Cs₂HgPdBr₆ in I4/mmm (element: Cs) was studied in PBEsol, harmonic, where its PBEsol frequency of the lowest zone-center optical mode (imaginary shown as negative) equals 21 1/cm, its ω_max(Γ) (PBEsol, no NAC) equals 242 1/cm, its lowest phonon frequency at cell-doubling q-points (PBEsol, negative if imaginary) equals 20 1/cm, its PBEsol frequency of the most unstable phonon mode (negative, or 0 if no mode is unstable) equals 0 1/cm, its upper edge of the PBEsol phonon spectrum equals 249 1/cm and its average phonon frequency (PBEsol) equals 83 1/cm.
Ba3AsI3 in Pm-3m (element: Ba) was studied in PBEsol, harmonic, where its PBEsol frequency of the lowest zone-center optical mode (imaginary shown as negative) equals -14 1/cm, its ω_max(Γ) (PBEsol, no NAC) equals 115 1/cm, its lowest phonon frequency at cell-doubling q-points (PBEsol, negative if imaginary) equals -17 1/cm, its PBEsol frequency of the most unstable phonon mode (negative, or 0 if no mode is unstable) equals -17 1/cm and its upper edge of the PBEsol phonon spectrum equals 140 1/cm.